{"formula": "K2SnSeS", "sg": "P21/m", "xc": "r2SCAN+rVV10", "distance to the next valence band [eV]": 0.27}
{"formula": "2H-NbS2", "sg": "P63/mmc", "case": "neutral Nb vacancy, Nb-rich", "xc": "r2SCAN+rVV10", "formation energy [eV]": 6.0}
{"formula": "Yb4Ru7Sb6", "sg": "No. 229", "xc": "DFT (r2SCAN)", "mean Bader charge (Yb) [e]": 1.48, "mean Bader charge (Ru) [e]": -0.59, "mean Bader charge (Sb) [e]": -0.30}
{"formula": "Er2Al", "sg": "Pnma", "xc": "DFT (r2SCAN)", "resistivity times mean free path along worst axis [×10⁻¹⁶ Ω m²]": 30.0}
{"formula": "RbFeAs2O7", "sg": "No. 2", "xc": "r2SCAN+U", "energy above hull [meV/atom]": 0.0, "density [g/cm³]": 4.10}
{"formula": "CaAu3Al7", "sg": "R-3c", "xc": "DFT (r2SCAN)", "shear modulus [GPa]": 48.9, "Young's modulus [GPa]": 126, "Poisson ratio": 0.29, "density [g/cm³]": 6.86, "hydrostatic bulk modulus [GPa]": 101, "universal anisotropy index": 0.37}
{"formula": "Ca2TiNbO6", "sg": "No. 11", "xc": "r2SCAN+U", "remark": "without LO-TO splitting", "highest zone-center phonon [cm⁻¹]": 796}
{"formula": "Fe2Ni3Pt2", "sg": "No. 12", "xc": "DFT (r2SCAN)", "sizes of spin moments (with spin-orbit coupling, Fe) [μB]": 3.18, "sizes of spin moments (with spin-orbit coupling, Ni) [μB]": 0.80, "sizes of spin moments (with spin-orbit coupling, Pt) [μB]": 0.39, "net spin moment (with spin-orbit coupling) [μB per formula unit]": 9.11}
{"formula": "Ba3SiN3H", "sg": "No. 64", "xc": "DFT (r2SCAN)", "energy above hull [meV/atom]": 0.0, "cohesive energy [eV/atom]": 4.47, "density [g/cm³]": 5.33}
{"formula": "La5YCo3", "sg": "No. 12", "xc": "DFT (r2SCAN)", "states at the Fermi level per eV per atom of its element (La 5d)": 0.72, "states at the Fermi level per eV per atom of its element (La 4f)": 0.069, "states at the Fermi level per eV per atom of its element (Y 4d)": 0.60, "states at the Fermi level per eV per atom of its element (Co 3d)": 0.26}
{"formula": "AgCrP2O7", "sg": "P21/c", "xc": "hybrid DFT (HSE06)", "theoretical least direct gap [eV]": 4.83}
{"formula": "ScGaO3", "sg": "C2/c", "case": "holes", "xc": "r2SCAN + spin-orbit coupling", "highest power factor over relaxation time (300 K) [×10¹⁰ W/(m K² s)]": 11, "highest power factor over relaxation time (600 K) [×10¹⁰ W/(m K² s)]": 20, "highest power factor over relaxation time (900 K) [×10¹⁰ W/(m K² s)]": 22}